Task: estimate the r2SCAN result for Ga4TeS3Se2 (Cm) (remark: doubtful: the cell and its end members may not have kept one structure).
Answer: enthalpy of mixing ΔH_mix from the I41md end members Ga2S2Se and Ga2Te2Se 4.638 meV atom⁻¹